DFT results

HSE06 gives Sc$_{3}$GaSi$_{2}$ in Immm a volume of 18.6 Å³/atom.
r²SCAN gives Li2SrCr2Se5 in P21/m a volume of 21.0 Å³/atom.
r²SCAN predicts that ZrNiRhZn in I-4m2 has a quadrupole coupling size (Zn) of 4.10 MHz and a highest NQR line (Zn) of 1.23 MHz.
r²SCAN predicts that Fe3IrCd in P-1 has a volume of 14.6 Å³/atom.
r²SCAN predicts that AuSbO$_{3}$ in C2/m has a sunlight absorbed by an opaque piece of 86 %, a daylight through a 10 nm film of 93 %, a width of hyperbolic range of 0.00 eV and a mean interband ε2 from 800 to 2500 nm of 0.18.
r²SCAN gives Ca$_{2}$Pt$_{2}$InGe$_{3}$ in Cm an absorption of a small sphere in water (400 to 700 nm) of 17 μm²/μm³ and an absorption of a small sphere in water (700 to 1350 nm) of 7.8 μm²/μm³.
LDA predicts that GaAl$_{4}$As$_{3}$Bi$_{2}$ in R3m has a volume of 25.5 Å³/atom.
r²SCAN predicts that Ag$_{3}$BiF$_{7}$ in Cm has a bulk over shear modulus of 4.59, a longitudinal sound speed of 3.23 km/s, a transverse sound speed of 1.33 km/s, a mean sound speed of 1.50 km/s, a Debye temperature of 179 K and a minimum lattice thermal conductivity of 0.52 W/(m K).
r2SCAN+U gives CaBiCoO$_{5}$ in P2$_{1}$/c an electrons per atom (filled shells, O 2p) of 5.1 and a band centre from the valence band top (filled shells, O 2p) of -2.24 eV.
DD-RSH-CAM predicts that RbMgAuSe$_{2}$ in P2/c has a calculated smallest direct gap of 3.878 eV.
r²SCAN predicts that ThRh$_{2}$Ge$_{2}$ in I4/mmm has a field gradient Vzz (Ge) of 5.43 ×10²¹ V/m², a field gradient's asymmetry (Ge) of 0.00, a quadrupole coupling size (Ge) of 25.7 MHz and a highest NQR line (Ge) of 4.29 MHz.
r²SCAN predicts that Pd$_{3}$Cu$_{2}$Ga in Cmmm has a states at the Fermi level of 0.27 per eV per atom.